DFT results

| Formula | Space group | Functional | Result |
|---|---|---|---|
| CaMg2Ge2 | P4/nmm | DFT (r2SCAN) | cell volume V (10 atoms) 223.1 Å³ |
| Ti2AlO4 | Fd-3m | DFT-PBEsol | cell volume V (Z = 8) 565.5 Å³ |